Q: What does AM05 give for CuSnF6 [P-1] (remark: doubtful)?
A: The lowest optical phonon at the zone centre (negative if imaginary) is 141.9 cm⁻¹.